Calculated properties

CaZn2Si2O7·H2O (Aea2, orthorhombic) was studied in DFT (r2SCAN), where its energy separation between the two highest valence bands equals 0.00 eV.
C14H14Cl2HgN2O (P-1, triclinic) was studied in r2SCAN+rVV10, where its energy separation between the two highest valence bands equals 0.30 eV.
Within DFT (r2SCAN), MgAs2 (I4122, tetragonal) is found to have an energy separation between the two highest valence bands of 0.60 eV.
Within r2SCAN+rVV10, Tl2SnGeCl6 (Cm, monoclinic) is found to have an energy separation between the two highest valence bands of 0.68 eV.
Within r2SCAN+rVV10, KAgThS3 (Cmcm, orthorhombic) is found to have an energy separation between the two highest valence bands of 0.00 eV.
Fr3Sr2F7 (I4/mmm, tetragonal) was studied in DFT (r2SCAN), where its energy separation between the two highest valence bands equals 0.00 eV.
Within r2SCAN+rVV10, CsGaGeSe3 (Cmcm, orthorhombic) is found to have an energy separation between the two highest valence bands of 0.80 eV.
SiO2 (P21/c, monoclinic) was studied in DFT (r2SCAN), where its energy separation between the two highest valence bands equals 0.00 eV.